{"compound": "Sn2Ti3Zr3Si", "space_group": "P-62m, no. 189", "method": "HISS+SOC", "volume of the conventional unit cell (Z = 1) [Å³]": 175.9, "volume per atom [Å³]": 19.54}